Within SCAN, TaGa2Al (I-4m2, tetragonal) is found to have a cell volume V (8 atoms) of 123.4 Å³.
NaSr3SbO6 (R-3c, rhombohedral) was studied in SevenNet-0+D3(BJ) (machine-learned potential), where its unit cell volume (hexagonal axes, Z = 6) equals 965.7 Å³.
Na4MoWO8 (F-43m, cubic) was studied in optB88-vdW, where its volume of the conventional unit cell (56 atoms) equals 765.8 Å³ and its volume per atom equals 13.68 Å³.
Sr5AsP7 (Cm, monoclinic) was studied in DFT-r2SCAN, where its unit cell volume equals 682.7 Å³ and its number of atoms in the cell equals 26.
Ca2PdGe (Amm2, orthorhombic) was studied in PET-MAD-S 1.6 (machine-learned potential), where its unit cell volume (8 atoms) equals 200.2 Å³ and its volume per atom equals 25.02 Å³.
Within DFT-r2SCAN, Th3NbInSn4 (Cmcm) is found to have a unit cell volume of 962.6 Å³ and a number of formula units Z of 4.
ZrVMnOs (F-43m, cubic) was studied in PET-OMat-S (machine-learned potential), where its unit cell volume equals 238.7 Å³ and its number of formula units Z equals 4.
Pb3Be2S5 (R-3m, rhombohedral) was studied in DFT-PBEsol, where its volume of the unit cell (hexagonal axes) equals 584.4 Å³ and its number of formula units Z equals 3.
Within DFT-PBE, VWMn2 (Fm-3m, cubic) is found to have a cell volume (16 atoms) of 203.2 Å³ and a volume per atom of 12.70 Å³.
Within EAM (force field), CoAg6 (R-3m, rhombohedral) is found to have a unit-cell volume (hexagonal axes) of 351.8 Å³ and a number of formula units Z of 3.
Within GFN1-xTB (tight binding), GaAs is found to have a unit cell volume (8 atoms) of 192.8 Å³ and a volume per atom of 24.10 Å³.
Within DFT-PBEsol, MgAl2HfO6 (Imm2, orthorhombic) is found to have a unit-cell volume (Z = 2) of 189.5 Å³.
Ni5PtTe12 (C2/m, monoclinic) was studied in r2SCAN+rVV10, where its volume of the unit cell (36 atoms) equals 855.4 Å³.
Within DFT-HSE06, Ta3Nb3Mo2 (R-3m) is found to have a volume of the conventional unit cell (hexagonal axes) of 412.6 Å³ and a number of atoms in the cell of 24.
LiGaH4 (I4_1/amd, tetragonal) was studied in r2SCAN+rVV10, where its cell volume equals 243.8 Å³ and its number of atoms in the cell equals 24.
Within rev-vdW-DF2, ZrSnPtS6 (Cm, monoclinic) is found to have a cell volume of 381.1 Å³ and a number of formula units Z of 2.